r2SCAN, for the best-conducting or the mean polarisation gives Sr2Nd4Y2Bi4O6Te (space group I4/mmm, tetragonal) an energy of the lowest plasmon for the best-conducting or the mean polarisation of 2.10 eV.